Calculated properties

According to PET-OMat-S (machine-learned potential), Zn3Zr4Nb (P4/mmm) has an E_f of -0.2 eV/atom.
At the r²SCAN+U level, PtCu4O5 (P2/m) shows a DOS at the Fermi level (SOC included) of 0.31 per eV per atom.
At the HSE06 hybrid DFT level, ScCuSrSe3 (P21/m) shows a calculated band-gap energy of 1.3 eV.
According to DFT (PBEsol), Pb2Li2Se3 (C2/m) has an electron effective mass of 0.20 m0.
At the r2SCAN meta-GGA level, AlGaY2 (Fm-3m) shows a L* value of 83, a CIELAB red-green coordinate a* of 1, a CIE 1976 b* coordinate of -2 and a C* value in CIELAB color space of 2.
At the MACE-MPA-0 (machine-learned potential) level, Sn substituting for Ga (4-fold site) in Ca2AgGa3Ge4 (C222) (1 in 9) (remark: doubtful) shows a substitution energy E_sub of 0.4 eV.
At the r2SCAN meta-GGA level, GaInAu3Ag (P21/m) shows a main component Vzz of the EFG tensor at Ag of -3.98 ×10²¹ V/m², a main component Vzz of the EFG tensor at In of -8.48 ×10²¹ V/m², an In quadrupolar asymmetry parameter ηQ of 0.02, an absolute value of the nuclear quadrupole coupling constant of indium of 158 MHz and an In NQR frequency ν_NQR (highest line) of 26.4 MHz.
At the DD-RSH-CAM with spin-orbit coupling level, Lu7GeNb7WO32 (P1) shows a calculated band-gap energy of 3.3 eV.
According to r²SCAN shifted to the HSE06 gap, BaPO3F (P21/c) has a refractive index extrapolated to infinite wavelength of 1.62, a high-frequency dielectric constant ε∞ of 2.61, a n(589 nm) of 1.63, a Δn(λ → ∞) of 0.012, a birefringence Δn at 589 nm of 0.012 and an Abbe no. of 78.
At the HSE06 hybrid DFT level, MoInAgO5 (C2/c) shows a calculated band-gap energy of 3.0 eV.
At the r²SCAN with HSE06 band edges level, Si on B's site in Li3BN2 (P21/c) (in the growth that favours it most) shows a defect formation energy at mid-gap of 2.60 eV.
According to r2SCAN meta-GGA, In2N (P63mc) has an average DOS within approximately ±0.2 eV of the Fermi level of 0.211 states/eV per atom.
According to r2SCAN meta-GGA, AlAgZr (Cmcm) has a shear modulus μ of 50.3 GPa, an elastic modulus (E) of 131 GPa, a Poisson's ratio of 0.30, a crystallographic density Dx of 6.79 g/cm3, a bulk modulus of elasticity of 111 GPa and a universal anisotropy index A^U of 1.6.
At the PET-MAD-S 1.6 (machine-learned potential) level, Ag4SnSb (P4/mmm) (+1.5% biaxial strain in the (110) plane, other dimensions held) (remark: without LO-TO splitting) shows a highest-frequency Γ mode without LO–TO splitting of 136 cm⁻¹.
According to r2SCAN meta-GGA, Ru4TiZr5 (P4/mmm) has a main component Vzz of the EFG tensor at Ti of 4.34 ×10²¹ V/m², a Ti quadrupolar asymmetry parameter ηQ of 0.00, an absolute value of the nuclear quadrupole coupling constant of titanium of 25.9 MHz and a Ti NQR frequency ν_NQR (highest line) of 5.56 MHz.
According to r2SCAN meta-GGA, a (2 1 1)-oriented filled skutterudite Ru4LaP12 surface (outermost layer P, subsurface P and LaRu2 and, on the other side, outermost layer P, subsurface P, P and Ru2P2) has a γ_avg of 1.75 J/m² and a mean tensile surface stress averaged over in-plane directions of 0.5 N/m.
At the r2SCAN meta-GGA level, Rh2Mg3Li (P-3m1) shows a compression modulus of 86 GPa.
At the HSEsol+SOC level, BeZnGe2P2As2 (P1) shows a compression modulus of 85 GPa.
At the r²SCAN+rVV10 level, P4/nmm LaOCl(001) on Im-3m Fe(100) (remark: this method missed its lab check) shows an out-of-plane static εr of the film of 10.5.
According to r2SCAN meta-GGA, AlCu4Lu (Cmmm) has an ε″ (interband, 0.5 eV) of 69, an ε″ (interband, 0.75 eV) of 41, an ε″ (interband, 1 eV) of 25, an ε″ (interband, 1.25 eV) of 20, an ε″ (interband, 1.5 eV) of 13 and an ε″ (interband, 2 eV) of 6.3.
At the r²SCAN+rVV10 shifted to the HSE06 gap level, LaRaBr5 (C2/c) shows a photon energy at which the direct absorption coefficient reaches 1 μm⁻¹ of 4.63 eV, a calculated absorption threshold measured from the band-gap energy of 0.11 eV, a photon energy at which the direct absorption coefficient reaches 10 μm⁻¹ of 4.97 eV, an α at 589 nm (direct transitions only) of 0.00 per μm and a theoretical maximum power conversion efficiency of a 0.5 μm thick solar cell from direct absorption of 0.0 %.
According to r2SCAN meta-GGA, Rh2FeMg (P4/mmm) has a bare Drude plasma energy of 5.05 eV, a minimum unscreened plasma energy over polarizations of 4.11 eV, a total solar absorptance of an opaque surface of 42 %, a visible light transmission (VLT) through a 10 nm film of 16 %, a width of the hyperbolic region of 0.00 eV and an absorptive part ε2 of the interband dielectric function averaged from 800 to 2500 nm of 19.
At the HSE06 hybrid DFT level, KRbCl6 (P2/m) shows a calculated smallest direct gap of 3.77 eV and a calculated band gap in the presence of spin-orbit coupling of 3.70 eV.
At the DFT (PBEsol) level, Rh3Ti5 (P4/mmm) shows an average DOS within approximately ±0.2 eV of the Fermi level of 0.784 states/eV per atom.